Computed values

Rb2Si3B2O10 [Fdd2]; r2SCAN + spin-orbit coupling; spin-splitting energy ΔE (VB): 0.00 meV; energy separation of the spin-split conduction bands: 0.00 meV
Fr3Sn2Br7 [I4/mmm]; r2SCAN + spin-orbit coupling; spin-splitting energy ΔE (VB): 0.00 meV; valence-band linear Rashba/Dresselhaus spin-splitting coefficient: 0.00 eV Å; energy separation of the spin-split conduction bands: 0.00 meV; spin-splitting parameter α of the conduction band: 0.00 eV Å
Ra3CaF8 [I4/mmm]; r2SCAN + spin-orbit coupling; spin-splitting energy ΔE (VB): 0.00 meV; valence-band linear Rashba/Dresselhaus spin-splitting coefficient: 0.00 eV Å; energy separation of the spin-split conduction bands: 0.00 meV; spin-splitting parameter α of the conduction band: 0.00 eV Å
C7H14AgF3O3S4Si [P21]; r2SCAN + spin-orbit coupling; spin-splitting energy ΔE (VB): 0.00 meV; energy separation of the spin-split conduction bands: 2 meV
BaZrMoN4 [P21/m]; r2SCAN + spin-orbit coupling; spin-splitting energy ΔE (VB): 0.00 meV; valence-band linear Rashba/Dresselhaus spin-splitting coefficient: 0.00 eV Å; energy separation of the spin-split conduction bands: 0.00 meV; spin-splitting parameter α of the conduction band: 0.00 eV Å
Bi3InSe6 [Cmc21]; r2SCAN + spin-orbit coupling; spin-splitting energy ΔE (VB): 35 meV; energy separation of the spin-split conduction bands: 190 meV; spin-splitting parameter α of the conduction band: 1.5 eV Å
Rb2KHgF5 [Immm]; r2SCAN + spin-orbit coupling; spin-splitting energy ΔE (VB): 0.00 meV; valence-band linear Rashba/Dresselhaus spin-splitting coefficient: 0.00 eV Å; energy separation of the spin-split conduction bands: 0.00 meV; spin-splitting parameter α of the conduction band: 0.00 eV Å
AuSbS2 [P-1]; r2SCAN + spin-orbit coupling; spin-splitting energy ΔE (VB): 0.00 meV; valence-band linear Rashba/Dresselhaus spin-splitting coefficient: 0.00 eV Å; energy separation of the spin-split conduction bands: 0.00 meV; spin-splitting parameter α of the conduction band: 0.00 eV Å
KInSbH [R3m]; r2SCAN + spin-orbit coupling; spin-splitting energy ΔE (VB): 0.00 meV; energy separation of the spin-split conduction bands: 0.00 meV; spin-splitting parameter α of the conduction band: 0.37 eV Å
C6H10INO2 [P-1]; r2SCAN + spin-orbit coupling; spin-splitting energy ΔE (VB): 0.00 meV; valence-band linear Rashba/Dresselhaus spin-splitting coefficient: 0.00 eV Å; energy separation of the spin-split conduction bands: 0.00 meV; spin-splitting parameter α of the conduction band: 0.00 eV Å
Rb2Pd3HfS6 [Fmmm]; r2SCAN + spin-orbit coupling; spin-splitting energy ΔE (VB): 0.00 meV; valence-band linear Rashba/Dresselhaus spin-splitting coefficient: 0.00 eV Å; energy separation of the spin-split conduction bands: 0.00 meV; spin-splitting parameter α of the conduction band: 0.00 eV Å
Rb5GaBr6 [C2/m]; r2SCAN + spin-orbit coupling; spin-splitting energy ΔE (VB): 0.00 meV; valence-band linear Rashba/Dresselhaus spin-splitting coefficient: 0.00 eV Å; energy separation of the spin-split conduction bands: 0.00 meV; spin-splitting parameter α of the conduction band: 0.00 eV Å
Cs2SnIBr5 [I4mm]; r2SCAN + spin-orbit coupling; spin-splitting energy ΔE (VB): 0.00 meV; valence-band linear Rashba/Dresselhaus spin-splitting coefficient: 0.05 eV Å; energy separation of the spin-split conduction bands: 0.00 meV; spin-splitting parameter α of the conduction band: 0.11 eV Å
InSbS4 [Imma]; r2SCAN + spin-orbit coupling; spin-splitting energy ΔE (VB): 0.00 meV; valence-band linear Rashba/Dresselhaus spin-splitting coefficient: 0.00 eV Å; energy separation of the spin-split conduction bands: 0.00 meV; spin-splitting parameter α of the conduction band: 0.00 eV Å
RaMoN3 [C2/m]; r2SCAN + spin-orbit coupling; spin-splitting energy ΔE (VB): 0.00 meV; valence-band linear Rashba/Dresselhaus spin-splitting coefficient: 0.00 eV Å; energy separation of the spin-split conduction bands: 0.00 meV; spin-splitting parameter α of the conduction band: 0.00 eV Å
Sr3CaTc2N6 [P-3m1]; r2SCAN + spin-orbit coupling; spin-splitting energy ΔE (VB): 0.00 meV; valence-band linear Rashba/Dresselhaus spin-splitting coefficient: 0.00 eV Å; energy separation of the spin-split conduction bands: 0.00 meV; spin-splitting parameter α of the conduction band: 0.00 eV Å
Mg(HSO4)2·H2O [P21/c]; r2SCAN + spin-orbit coupling; spin-splitting energy ΔE (VB): 0.00 meV; valence-band linear Rashba/Dresselhaus spin-splitting coefficient: 0.00 eV Å; energy separation of the spin-split conduction bands: 0.00 meV; spin-splitting parameter α of the conduction band: 0.00 eV Å
C14H11N3S [C2]; r2SCAN + spin-orbit coupling; spin-splitting energy ΔE (VB): 1 meV; energy separation of the spin-split conduction bands: 0.00 meV
Rb2CaF4 [I4/mmm]; r2SCAN + spin-orbit coupling; spin-splitting energy ΔE (VB): 0.00 meV; valence-band linear Rashba/Dresselhaus spin-splitting coefficient: 0.00 eV Å; energy separation of the spin-split conduction bands: 0.00 meV; spin-splitting parameter α of the conduction band: 0.00 eV Å
Fr2BrCl [R-3m]; r2SCAN + spin-orbit coupling; spin-splitting energy ΔE (VB): 0.00 meV; valence-band linear Rashba/Dresselhaus spin-splitting coefficient: 0.00 eV Å; energy separation of the spin-split conduction bands: 0.00 meV; spin-splitting parameter α of the conduction band: 0.00 eV Å
KAgS [Pnma]; r2SCAN + spin-orbit coupling; spin-splitting energy ΔE (VB): 0.00 meV; valence-band linear Rashba/Dresselhaus spin-splitting coefficient: 0.00 eV Å; energy separation of the spin-split conduction bands: 0.00 meV; spin-splitting parameter α of the conduction band: 0.00 eV Å
CoAsO4 [I41md]; r2SCAN + spin-orbit coupling; spin-splitting energy ΔE (VB): 0.00 meV; energy separation of the spin-split conduction bands: 0.00 meV
YBr2Cl [C2/m]; r2SCAN + spin-orbit coupling; spin-splitting energy ΔE (VB): 0.00 meV; valence-band linear Rashba/Dresselhaus spin-splitting coefficient: 0.00 eV Å; energy separation of the spin-split conduction bands: 0.00 meV; spin-splitting parameter α of the conduction band: 0.00 eV Å
Sr3Pd2O6 [C2/c]; r2SCAN + spin-orbit coupling; spin-splitting energy ΔE (VB): 0.00 meV; valence-band linear Rashba/Dresselhaus spin-splitting coefficient: 0.00 eV Å; energy separation of the spin-split conduction bands: 0.00 meV; spin-splitting parameter α of the conduction band: 0.00 eV Å
K2ZnBr4 [P21]; r2SCAN + spin-orbit coupling; spin-splitting energy ΔE (VB): 0.00 meV; valence-band linear Rashba/Dresselhaus spin-splitting coefficient: 0.05 eV Å; energy separation of the spin-split conduction bands: 0.00 meV
Lu(SeO3)Cl [Pnma]; r2SCAN + spin-orbit coupling; spin-splitting energy ΔE (VB): 0.00 meV; valence-band linear Rashba/Dresselhaus spin-splitting coefficient: 0.00 eV Å; energy separation of the spin-split conduction bands: 0.00 meV; spin-splitting parameter α of the conduction band: 0.00 eV Å
SnI2O6F2 [P21]; r2SCAN + spin-orbit coupling; spin-splitting energy ΔE (VB): 0.00 meV; energy separation of the spin-split conduction bands: 7 meV; spin-splitting parameter α of the conduction band: 0.16 eV Å
NaTlRaO3 [C2/c]; r2SCAN + spin-orbit coupling; spin-splitting energy ΔE (VB): 0.00 meV; valence-band linear Rashba/Dresselhaus spin-splitting coefficient: 0.00 eV Å; energy separation of the spin-split conduction bands: 0.00 meV; spin-splitting parameter α of the conduction band: 0.00 eV Å
Ca6N2Se3 [R-3c]; r2SCAN + spin-orbit coupling; spin-splitting energy ΔE (VB): 0.00 meV; valence-band linear Rashba/Dresselhaus spin-splitting coefficient: 0.00 eV Å; energy separation of the spin-split conduction bands: 0.00 meV; spin-splitting parameter α of the conduction band: 0.00 eV Å
LaCuW2O8 [P-1]; r2SCAN + spin-orbit coupling; spin-splitting energy ΔE (VB): 0.00 meV; valence-band linear Rashba/Dresselhaus spin-splitting coefficient: 0.00 eV Å; energy separation of the spin-split conduction bands: 0.00 meV; spin-splitting parameter α of the conduction band: 0.00 eV Å
BaZnTe2O7 [Ama2]; r2SCAN + spin-orbit coupling; spin-splitting energy ΔE (VB): 0.00 meV; energy separation of the spin-split conduction bands: 0.00 meV
Ge2ON2 [Cc]; r2SCAN + spin-orbit coupling; spin-splitting energy ΔE (VB): 0.00 meV; energy separation of the spin-split conduction bands: 0.00 meV